1. EuMn₂GeN [Cmcm, no. 63], 151Eu Mössbauer spectrum: r²SCAN Eu Mössbauer isomer shift with respect to EuF₃ -7.0 mm/s
2. SrEuTe₂ [R3̄m, no. 166], 151Eu Mössbauer spectrum: r2SCAN+rVV10 Eu Mössbauer isomer shift with respect to EuF₃ -12.4 mm/s, quadrupolar coupling constant at the Eu nucleus 0.38 mm/s, electric field gradient V_zz at Eu 0.30 ×10²¹ V/m², Eu quadrupolar asymmetry parameter η_Q 0.00